Within HSE06, Ga5P3Te2S (Pmm2, #25) is found to have a computed minimum direct energy gap of 1.79 eV, a computed band gap in the presence of spin-orbit coupling of 1.54 eV and a computed direct band gap with SOC of 1.66 eV.

CrFe2PtN (P4/mmm, #123) was studied in r²SCAN, where its electronic density of states N(E_F) with SO coupling equals 0.49 per eV per atom and its cohesive energy including spin-orbit coupling equals 4.83 eV per atom.

Within r²SCAN, Y3CoO6 (Cmc21, #36) (remark: without scattering by spins) is found to have an aa component of the lattice thermal conductivity tensor at 300 K (BTE with r2SCAN force constants) of 3.37 W/mK, a b-axis κ_l at T = 300 K obtained by solving the BTE with the r²SCAN functional of 2.92 W/mK, a lattice thermal conductivity along the c axis at 300 K (BTE, r2SCAN) of 4.86 W/mK, a r2SCAN-BTE orientationally averaged lattice thermal conductivity at 300 K in the isotopically pure limit of 3.72 W/mK and a largest principal value of the r2SCAN BTE lattice thermal conductivity tensor at 300 K of 4.86 W/mK.

WOs3 (P63/mmc, #194) was studied in r²SCAN, where its Im ε_inter at ħω = 0.5 eV equals 84, its Im ε_inter at ħω = 0.75 eV equals 39, its Im ε_inter at ħω = 1 eV equals 31, its Im ε_inter at ħω = 1.25 eV equals 35, its Im ε_inter at ħω = 1.5 eV equals 25 and its Im ε_inter at ħω = 2 eV equals 19.